DFT results

* layered CrLiO$_{2}$: PET-OMat-S (machine-learned potential) unit cell volume (hexagonal axes) 110.3 Å³, number of atoms in the cell 12
* InAu$_{2}$Fe in Pmmm: PBEsol unit cell volume (4 atoms) 66.26 Å³
* Hf$_{2}$PS$_{2}$ in P6$_{3}$/mmc: r2SCAN+rVV10 unit cell volume (Z = 2) 206.9 Å³, volume per atom 20.69 Å³
* SnTe2 in I4/mmm: SCAN+rVV10 unit cell volume (Z = 4) 375.7 Å³, volume per atom 31.31 Å³
* IrMgF$_{6}$ in P312: r2SCAN unit cell volume 94.56 Å³, number of atoms in the cell 8, volume per atom 11.82 Å³
* Sn$_{8}$Ge$_{7}$C in F-43m: PBEsol unit cell volume 1709 Å³, number of formula units Z 4
* Al$_{4}$Ni$_{5}$Sc in P4/mmm: PBEsol unit cell volume (Z = 1) 123.9 Å³, volume per atom 12.39 Å³
* Ga$_{2}$Rh$_{2}$U in Fmmm: HSE06 unit cell volume (Z = 4) 358.2 Å³